DFT results

Task: estimate the r²SCAN result for Ba2SrAl2SnO9 (P-3m1).
Answer: volume of the unit cell 185.8 Å³ and number of formula units Z 1

Task: estimate the PET-MAD-S 1.6 (machine-learned potential) result for CdSe (Fm-3m).
Answer: volume of the unit cell 183.4 Å³ and number of formula units Z 4